Simulation summary

Ca2AuAs (Fm-3m, #225) by r²SCAN shifted to the HSE06 gap -> coefficient of direct absorption for 589 nm light 62 per μm, limiting efficiency of a 0.5-micrometre-thick solar cell based on the direct absorption spectrum 8.6 %
Cs2PbGeCl6 (Fm-3m, #225) by r²SCAN+rVV10 shifted to the HSE06 gap -> coefficient of direct absorption for 589 nm light 2.9 per μm, limiting efficiency of a 0.5-micrometre-thick solar cell based on the direct absorption spectrum 22.7 %
Ba2LaOsO6 (Fm-3m) by r²SCAN shifted to the HSE06 gap -> coefficient of direct absorption for 589 nm light 0.00 per μm, limiting efficiency of a 0.5-micrometre-thick solar cell based on the direct absorption spectrum 5.0 %
CsYbCl3 (Pm-3m, #221) by r²SCAN shifted to the HSE06 gap + SOC -> coefficient of direct absorption for 589 nm light 0.00 per μm, limiting efficiency of a 0.5-micrometre-thick solar cell based on the direct absorption spectrum 9.7 %